Calculated properties

When melt-quenched amorphous SiBNH (atomic ratio Si:B:N:H = 10:52:15:23, ρ = 2.345 g/cm³) is calculated with r2SCAN+rVV10 (remark: a learned potential made the glass), the harmonic heat capacity (500 K) is 1.53 J/(g K) and the harmonic heat capacity (600 K) is 1.68 J/(g K). We ran r2SCAN on SnCuIrRh (F4̄3m, no. 216) and found that its states at Fermi level with spin-orbit coupling is 0.37 per eV per atom. When Sr2Al2Si3 (C2/m) is calculated with r2SCAN, the formation energy is -0.37 eV/atom. We ran r2SCAN+rVV10 on C₇H₁₁CuI₂N₂ (C2/m, no. 12) and found that its electron density of states mass is 3.3 m_e, its effective density of conduction states at 300 K is 1.5e+20 per cm³, its distance to the next conduction band is 0.43 eV, its hole mass is 41 m_e, its hole density of states mass is 14 m_e and its effective density of valence states at 300 K is 1.3e+21 per cm³.